crystal, space group, system, method, remark, average nearest-neighbor distance at the 5-coordinate dopant site [Å]
triclinic V2O3F3, #1, "Mo(V) (site 1 of 4), 1-in-12 replacement", r2SCAN, doubtful: the result may have an error that comes from the set-up or the analysis, 1.861